Computed values

monoclinic Sb$_{2}$Te$_{5}$ (No. 12), conduction-band electrons | HSE06 with spin–orbit coupling | absolute Seebeck coefficient S(T = 600 K) at doping level N = 1e+18 cm⁻³ -425 μV/K | absolute Seebeck coefficient S(T = 600 K) at doping level N = 1e+19 cm⁻³ -274 μV/K | absolute Seebeck coefficient S(T = 600 K) at doping level N = 1e+20 cm⁻³ -124 μV/K
monoclinic ordered AgZn$_{0.5}$Cd$_{0.5}$In$_{0.5}$Ga$_{0.5}$ (No. 6), 2/2 SL | r2SCAN (remark: doubtful: the cells may differ in a second way, such as a distortion that only some of them made, so their differences needn't come from the stated change) | formation enthalpy 0.04 eV/atom
AlGaAs$_{2}$(100) (P$\bar{4}$m2) [zincblende (110)]/SiGe(110) (F$\bar{4}$3m) stack | r2SCAN+rVV10 | work of separation 2.40 J/m² | shortest distance across the interface 2.38 Å | interface dipole Δ -0.450 eV
InAl3N4 (Cm), (001) surface, ending in In over N, from the bulk band edges | HSE06 | surface electron affinity 1.30 eV
amorphous GeSbSe (atomic ratio Ge:Sb:Se = 5:48:47) | r2SCAN+rVV10 (remark: a learned potential made the glass) | electronic dielectric constant 14.3 | static dielectric constant (electronic + ionic) 31.7
Hf2RuAu (Fm-3m) | r2SCAN | atomic volume 18.2 A^3/atom
orthorhombic CuMg$_{3}$Rh (No. 63) | r2SCAN | absorptive part of the interband relative permittivity at 3 eV 10 | absorptive part of the interband relative permittivity at 5 eV 3.7
orthorhombic Be$_{3}$MgSe$_{3}$Te (No. 31) | HSE06 | calculated band gap 3.85 eV
cubic Co$_{6}$SbSc$_{12}$ (No. 204) | r2SCAN | magnitude of the Co spin magnetic moment with spin-orbit coupling 0.67 μB | total spin magnetic moment with spin-orbit coupling 1.00 μB per formula unit
monoclinic Ag$_{4}$Al$_{5}$Zn$_{2}$ (No. 12) | r2SCAN | G 44.9 GPa | E 116 GPa | Poisson's coefficient ν 0.29 | D$_{calc}$ 6.38 g/cm^3 | K 90.5 GPa | elastic anisotropy index Aᵁ 0.74
orthorhombic PdSmSn (No. 62) | r2SCAN | G 39.6 GPa | E 104 GPa | Poisson's coefficient ν 0.32 | D$_{calc}$ 9.09 g/cm^3 | K 94.4 GPa | elastic anisotropy index Aᵁ 0.23
CaFe4O6 (Cmcm) | r2SCAN+U shifted to the HSE06 gap | calculated onset energy in excess of the band gap E$_{g}$ 0.00 eV | direct optical absorption onset E$_{onset}$ at 10 μm⁻¹ 1.57 eV | α$_{direct}$ at λ = 589 nm 3.7 per μm | ideal solar conversion efficiency of a 0.5 micron thick PV cell without phonon-assisted absorption 29.0 %
monoclinic C$_{12}$H$_{10}$CrO$_{3}$S (No. 4) | HSE06 | calculated band gap 4.11 eV
CrV2MoO6 (R3) | r2SCAN+U | u$_{rms}$,∥c(O, 298 K) 0.072 Å | O RMS displacement ⊥ c at 298 K 0.067 Å
tetragonal ordered Sr$_{0.8}$Ca$_{0.2}$O (No. 87) | GW (G0W0 from r2SCAN) | calculated band gap 5.75 eV
tetragonal BiInO$_{6}$Ta (No. 102), (100) slab, outermost layer O, subsurface 2 O | r2SCAN | surface energy σ 0.91 J/m²